DFT results

Within DFT (PBE), GaCrSe3 (space group No. 62) is found to have a total magnetic moment of 0.00 μB/formula unit.

CuAu3S2 (space group C2/c) was studied in DFT (r2SCAN), where its total spin moment equals 0.00 μB per formula unit.

Within r2SCAN+U, TiVClF5 (space group P1) is found to have a net magnetic moment of 3.00 μB/formula unit.

orthorhombic Bi2MoO6 was studied in r2SCANh, where its total spin moment per formula unit equals 0.00 μB.